When CaLu2O4 (Fd-3m) (gap: HSE06) is calculated with the Bethe-Salpeter equation (on r²SCAN's bands, from HSE06's gap), the excitation energy of the lowest bright exciton (using the HSE06 band gap) is 5.05 eV.
When delafossite copper aluminum oxide (#166) (gap: HSE06) is calculated with the Bethe-Salpeter equation (on r²SCAN's bands, from HSE06's gap), the excitation energy of the lowest bright exciton (using the HSE06 band gap) is 3.47 eV.
When K₂CdGeO₄ (#82) (gap: HSE06) is calculated with the Bethe-Salpeter equation (on r²SCAN's bands, from HSE06's gap), the excitation energy of the lowest bright exciton (using the HSE06 band gap) is 3.43 eV.